Calculated properties

compound  symmetry  method  result
open-framework elemental silicon (Si24)  -  PBEsol  unit cell volume 517.6 Å³; number of atoms in the cell 24
Ta$_4$WRu$_3$  I4/mmm  PBEsol  unit cell volume (16 atoms) 251.4 Å³
VSbO4  P21/m  r2SCAN+rVV10  unit cell volume (Z = 2) 182.8 Å³
Li$_2$CaGe  Fm$\bar{3}$m  PBE  unit cell volume (Z = 4) 290.9 Å³; volume per atom 18.18 Å³
TaVW$_4$Mo$_2$  P$\bar{4}$m2  r²SCAN  unit cell volume (Z = 1) 125.8 Å³
strontium dioxide  P4$_2$/mnm  PBEsol  unit cell volume 89.35 Å³; number of formula units Z 2
CsK$_2$YNb$_2$O$_8$  P$\bar{3}$m1  r²SCAN  unit cell volume 258.2 Å³; number of atoms in the cell 14
YBi$_2$ScO$_8$  P2/c  r2SCAN+rVV10  unit cell volume (Z = 2) 312.7 Å³
Cu$_2$ZnSnSe$_3$S  Cm  r²SCAN  unit cell volume (Z = 2) 355.7 Å³; volume per atom 22.23 Å³
Cd5Hg3Se4Te4  R3m  PBEsol  unit cell volume (hexagonal axes) 1501 Å³; number of atoms in the cell 48; volume per atom 31.27 Å³
disodium disulfide  R3m  r²SCAN  unit cell volume (hexagonal axes, 12 atoms) 267.4 Å³
V$_3$IrO$_8$  P2/m  LDA  unit cell volume 115.3 Å³; number of formula units Z 1
Cs$_2$VIBr$_5$  I4mm  r2SCAN+U+rVV10  unit cell volume 619.6 Å³; number of formula units Z 2
ScTiHf$_2$Pd$_{12}$  I4/mmm  SevenNet-0 (machine-learned potential)  unit cell volume (32 atoms) 509.6 Å³; volume per atom 15.92 Å³
FeCo2Al4  I4/mmm  r2SCAN-L  unit cell volume (14 atoms) 180.0 Å³
Ge$_4$Se$_3$S  Cm  rev-vdW-DF2  unit cell volume 405.6 Å³; number of formula units Z 2
Fe2P-type Pd$_2$Ge  -  HSE06  unit cell volume 134.2 Å³; number of atoms in the cell 9
Mg$_2$AlB$_6$  Cmmm  PET-OMAD-S (machine-learned potential)  unit cell volume (18 atoms) 163.3 Å³
UPdCu$_4$  F$\bar{4}$3m  HSE06  unit cell volume (24 atoms) 341.0 Å³
CoF$_2$·2H$_2$O  P$\bar{1}$  r2SCAN+U+rVV10  unit cell volume (Z = 1) 72.90 Å³
GaAlO$_3$  R32  r²SCAN  unit cell volume (hexagonal axes, Z = 6) 272.1 Å³; volume per atom 9.070 Å³
Fe$_3$Rh  Pm$\bar{3}$n  r²SCAN  unit cell volume (Z = 2) 101.7 Å³; volume per atom 12.71 Å³
MgZrGa$_2$  P4/mmm  r²SCAN  unit cell volume (Z = 1) 71.18 Å³
AlSCl  C2/m  r2SCAN+rVV10  unit cell volume 282.7 Å³; number of atoms in the cell 12
Na$_2$AgAuSe$_2$  P$\bar{6}$m2  r²SCAN  unit cell volume (Z = 1) 136.2 Å³
TaV$_2$W$_2$Si$_{10}$  I4/mmm  PBEsol  unit cell volume (Z = 2) 397.5 Å³
ZrAu$_2$CuZn$_2$  C2/m  r²SCAN  unit cell volume 196.8 Å³; number of atoms in the cell 12; volume per atom 16.40 Å³
olivine lithium manganese arsenate  -  PBE+U  unit cell volume (Z = 4) 339.4 Å³; volume per atom 12.12 Å³
B1 potassium fluoride  -  PET-OMAD-S (machine-learned potential)  unit cell volume (8 atoms) 149.6 Å³
Sr2HfAlO6  Fm-3m  PBEsol  unit cell volume 488.8 Å³; number of formula units Z 4; volume per atom 12.22 Å³
Zn$_2$ScAl$_3$O$_8$  R$\bar{3}$m  LDA  unit cell volume (hexagonal axes) 409.0 Å³; number of atoms in the cell 42
SnC$_3$  P$\bar{4}$m2  PBE  unit cell volume 41.63 Å³; number of atoms in the cell 4; volume per atom 10.41 Å³